* La₃O₂S (space group P3̄m1): PBEsol ab-plane ρ × λ 17.54 10⁻¹⁶ Ω m², (ρλ)_c 14.26 10⁻¹⁶ Ω m², Poisson's ratio from the Hill-averaged bulk and shear moduli 0.282, aggregate compressional wave velocity VP 5.279 km s⁻¹, transverse elastic wave velocity in the polycrystal 2.909 km s⁻¹, Debye temperature from elastic constants 362.2 K
* AlSc2Zr (space group P4/mmm), on the lattice of MgSc2Zr: PBEsol ab-plane ρ × λ 13.13 10⁻¹⁶ Ω m², (ρλ)_c 23.84 10⁻¹⁶ Ω m²
* dihafnium nitride (Hf₂N) (space group P3̄m1): BEEF-vdW ab-plane ρ × λ 11.96 10⁻¹⁶ Ω m², (ρλ)_c 10.01 10⁻¹⁶ Ω m²
* VTiSi (space group P4/nmm): PBEsol ab-plane ρ × λ 9.574 10⁻¹⁶ Ω m², (ρλ)_c 18.58 10⁻¹⁶ Ω m², Poisson's ratio from the Hill-averaged bulk and shear moduli 0.347